La2Te2S (Cmc21) (at 300 K) was studied in r2SCAN+rVV10, where its median mean free path of heat carriers equals 17 nm, its median group velocity of heat-carrying phonons equals 1.5 km/s and its τ_median of heat-conducting phonons equals 11 ps.
Within r2SCAN+rVV10 with HSE06 band edges, P3121 Te(10-10) on F-43m ZnS(110) is found to have a valence band lineup (Te measured from ZnS) of 1.74 eV and a conduction band lineup (Te measured from ZnS) of -1.25 eV.
Within r²SCAN, zinc germanium phosphide (P4̄m2) (300 K) is found to have a phonon frequency below which 50% of the heat is carried for a grain size of 100 nm of 91 cm⁻¹ and a phonon frequency below which 90% of the heat is carried for a grain size of 100 nm of 165 cm⁻¹.
Within HSE, a Sr monovacancy (VSr) in SrCa₂BiN (P4/mmm) (remark: further charges may be stable) is found to have a trap level Et − Ev (0/1-) of 0.00 eV, a trap depth Ec − Et (0/1-) of 0.83 eV, a trap level Et − Ev (1-/2-) of 0.02 eV and a trap depth Ec − Et (1-/2-) of 0.81 eV.
amorphous ZTO (Zn:Sn = 56:44) was studied in r2SCAN with HSE06's shift (remark: a learned potential made the glass), where its refractive index (633 nm) equals 2.076.
Within r2SCAN+U, CrP₂O₆ (C2/c) is found to have an energy above the convex hull of 79 meV atom⁻¹ and a ρ_calc of 2.58 g cm⁻³.
Within r²SCAN, HfTi₅ (Immm) is found to have a D(EF) with spin-orbit interaction of 0.64 per eV per atom and an atomisation energy per atom including spin-orbit effects of 4.88 eV atom⁻¹.
Within r2SCAN+SOC, conduction electrons in MgB₉N (R3̄m) is found to have a maximum power factor per unit relaxation time (PF/τ) for Seebeck magnitudes ≥ 100 μV/K at 600 K of 29 ×10¹⁰ W/(m K² s).